Simulation summary

compound  space group  method  remark  result
NiPo2  P-3m1, No. 164  r2SCAN+rVV10  -  formation energy from the elements -0.1 eV/atom
LaZrIr2Zn intermetallic  I-4m2, No. 119  r2SCAN meta-GGA  -  plasma frequency ωp 3.48 eV; root-mean-square Fermi velocity 4.41 ×10⁵ m/s; ρ0λ product 19.1 ×10⁻¹⁶ Ω m²; ħω_p,min 3.41 eV; largest principal plasma frequency 3.62 eV; best-axis ρλ 17.7 ×10⁻¹⁶ Ω m²
NO  P21/c, No. 14  r2SCAN+D3(BJ)  doubtful: it relaxed to a cell whose proportions differ from the given one's by over 8%  volume per atom 13 Å3/atom
Zr3Ta6PbSnC7  P3m1, No. 156  r2SCAN meta-GGA  -  volume per atom 14 Å3/atom
Fr2LiGdBr6 (francium lithium gadolinium bromide)  Fm-3m, No. 225  r2SCAN+rVV10  -  Curie-Weiss temperature θCW -0.60 K
CuAuGa2S4 (copper gold gallium sulfide)  I-4, No. 82  r2SCAN meta-GGA  -  shortest Ga–S bond length 2.29 Å; shortest Cu–S bond length 2.31 Å; shortest Au–S bond length 2.49 Å
NpSeI  Pmmn  r2SCAN+rVV10  -  cohesive energy 4.65 eV/atom; mass density 6.51 g cm⁻³; formation energy with SOC -1.547 eV/atom
C12H8AgAsF6N4S  P-1, No. 2  r2SCAN+rVV10  -  ⟨q_Bader⟩(F) -0.71 e